DFT results

DD-RSH-CAM with spin-orbit coupling run on CaHfO3 (calcium hafnate) in R3c, no. 161 finished: calculated excess of the least direct gap over the band gap by DD-RSH-CAM = 0.05 eV
DD-RSH-CAM with spin-orbit coupling run on Pb3V2O8 (lead orthovanadate) in R-3m, no. 166 finished: calculated excess of the least direct gap over the band gap by DD-RSH-CAM = 0.18 eV
DD-RSH-CAM with spin-orbit coupling run on Mg4Te3S in Pmm2, no. 25 finished: calculated excess of the least direct gap over the band gap by DD-RSH-CAM = 0.00 eV
DD-RSH-CAM with spin-orbit coupling run on BaSrYTaO6 in P2_1, no. 4 finished: calculated excess of the least direct gap over the band gap by DD-RSH-CAM = 0.05 eV
DD-RSH-CAM with spin-orbit coupling run on GeSi5 in P-3m1 finished: calculated excess of the least direct gap over the band gap by DD-RSH-CAM = 0.86 eV
DD-RSH-CAM run on V2O5 (vanadium(V) oxide) in Cc, no. 9 finished: calculated excess of the least direct gap over the band gap by DD-RSH-CAM = 0.20 eV
DD-RSH-CAM with spin-orbit coupling run on Y2WO6 (yttrium oxytungstate) in P2/c, no. 13 finished: calculated excess of the least direct gap over the band gap by DD-RSH-CAM = 0.00 eV
DD-RSH-CAM with spin-orbit coupling run on Al2SeS2 in I41md finished: calculated excess of the least direct gap over the band gap by DD-RSH-CAM = 0.10 eV
DD-RSH-CAM with spin-orbit coupling run on ScInSe3 in R3m, no. 160 finished: calculated excess of the least direct gap over the band gap by DD-RSH-CAM = 0.90 eV